DFT results

## ordered Sc0.6Ga0.2Al0.2N (I4mm)
PBEsol results
remark: doubtful: the gap is so narrow that the bands may be inverted
m_h* (harmonic average over directions): 0.309 m_0

## Pb5SnS3Te3 (P3m1)
r2SCAN results
m_h* (harmonic average over directions): 0.170 m_0
median optical transition energy: 2.478 eV

## CBrN (R3m)
r2SCAN+D3(BJ) results
m_h* (harmonic average over directions): 1.657 m_0
G_H: 5.92 GPa
Hill-averaged Young's modulus: 15.05 GPa
elastic stiffness coefficient c11: 13.03 GPa
elastic stiffness coefficient c12: 4.57 GPa

## FrCsBaSrF6 (F-43m)
r2SCAN results
remark: doubtful
m_h* (harmonic average over directions): 1.503 m_0

## ordered Hg0.5Zn0.5S0.5Se0.5 (P63mc)
PBEsol results
remark: doubtful: the gap is so narrow that the bands may be inverted
m_h* (harmonic average over directions): 0.089 m_0

## CsCN (Pmmn)
TM results
remark: doubtful
m_h* (harmonic average over directions): 2.243 m_0

## Hf2TiSiC4 (P3m1)
GLLB-SC results
remark: doubtful
m_h* (harmonic average over directions): 3.573 m_0

## CuAlSSe (Cc)
WC results
m_h* (harmonic average over directions): 0.458 m_0

## Sr4O3F2 (C2/m)
r2SCAN results
remark: doubtful
m_h* (harmonic average over directions): 2.252 m_0

## MgHg2WN4 (I-42m)
PBEsol results
remark: doubtful: the gap is so narrow that the bands may be inverted
m_h* (harmonic average over directions): 3.737 m_0

## A-type Y2O3 (P-3m1)
PBEsol results
m_h* (harmonic average over directions): 0.875 m_0

## SnO2 (P63/mmc)
LDA+U results
remark: doubtful
m_h* (harmonic average over directions): 2.776 m_0